When triclinic SrCu(CO3)2 (space group P-1, triclinic) is calculated with r²SCAN + spin-orbit coupling, the total spin magnetisation (μ₀M_spin) is 0.10 T.
We ran r²SCAN + spin-orbit coupling on cubic TiMn2Co (space group F-43m, cubic) and found that its total spin magnetisation (μ₀M_spin) is 0.22 T.